Computed values

Calculations on monoclinic silver chromium titanium sulfide (AgCrTiS₄) [No. 10] with r²SCAN yield a mean spins with what they induce (Cr) of 3 μB. With r²SCAN, we obtain for CoCuAs [P4/nmm] a mean spins with what they induce (Co) of 0.60 μB. Calculations on rhombohedral lead europium iodide (Pb₃EuI₈) [No. 166] with r2SCAN+U yield a mean spins with what they induce (Eu) of 6.96 μB. Calculations on orthorhombic CuGeO3 [Pmma] with r2SCAN+U+rVV10 yield a mean spins with what they induce (Cu) of 1 μB. Calculations on PbMnPa2O8 [Cmmm] with r²SCAN yield a mean spins with what they induce (Mn) of 3.2 μB. With r²SCAN, we obtain for orthorhombic LiNiPt₂ intermetallic [No. 65] a mean spins with what they induce (Ni) of 1.04 μB. Calculations on cubic bismuth palladium fluoride (BiPdF₆) [No. 225] with r²SCAN yield a mean spins with what they induce (Pd) of 1 μB. With r²SCAN, we obtain for rhombohedral SrRh(BO₃)₂ [No. 148] a mean spins with what they induce (Rh) of 1 μB. Calculations on tetragonal lanthanum scandium germanide (La₂ScGe₂) [No. 127] with r²SCAN yield a mean spins with what they induce (Sc) of 0.57 μB. Calculations on monoclinic calcium europium bromide (CaEuBr₄) [No. 10] with r2SCAN+U yield a mean spins with what they induce (Eu) of 6.97 μB. Calculations on Rh2Pd2Pt3 [C2/m] with r²SCAN yield a mean spins with what they induce (Rh) of 0.95 μB and a mean spins with what they induce (Pd) of 0.37 μB. With r²SCAN, we obtain for Sr2NiO3Cl [P4/nmm] a mean spins with what they induce (Ni) of 1 μB. Calculations on Ni6PtSb [Fm-3m] with r²SCAN yield a mean spins with what they induce (Ni) of 0.56 μB and a mean spins with what they induce (Pt) of 0.25 μB. Calculations on orthorhombic TaVPt₂ intermetallic [No. 65] with r²SCAN (remark: The state that began with all its spins parallel has lost its moments, and lies 92 meV per spin above this order in r2SCAN, which is far less than parallel spins do in the model. So its spins don't follow the model, and none of these values can be relied on) yield a mean spins with what they induce (V) of 1.59 μB. With r²SCAN, we obtain for trigonal Cs₃K(NO₃)₂ [No. 164] a mean spins with what they induce (N) of 1 μB. Calculations on BiNiO(AsO4) [P-1] with r2SCAN+U yield a mean spins with what they induce (Ni) of 2 μB. Calculations on monoclinic barium cobalt protactinium oxide (BaCoPaO₅) [No. 15] with r2SCAN+U yield a mean spins with what they induce (Co) of 4 μB. Calculations on monoclinic NaCo(CO₃)(PO₄) [No. 4] with r2SCAN+U yield a mean spins with what they induce (Co) of 1 μB. Calculations on monoclinic silver zinc fluoride (Ag₂ZnF₆) [No. 14] with r²SCAN yield a mean spins with what they induce (Ag) of 1 μB. Calculations on tetragonal V₆MnNi intermetallic [No. 123] with r²SCAN yield a mean spins with what they induce (Mn) of 1.53 μB. Calculations on triclinic bismuth nickel niobium oxide (BiNiNbO₅) [No. 2] with r2SCAN+U (remark: Some of its fitted couplings may be false, so none of these values can be relied on) yield a mean spins with what they induce (Ni) of 2 μB. With r2SCAN+rVV10, we obtain for CsNaTcCl6 [P-31c] a mean spins with what they induce (Tc) of 3 μB. Calculations on orthorhombic vanadium chromium silicide (VCr₂Si₆) [No. 21] with r²SCAN yield a mean spins with what they induce (Cr) of 0.48 μB. Calculations on triclinic MnGa₂Se₃S [No. 1] with r²SCAN yield a mean spins with what they induce (Mn) of 5 μB.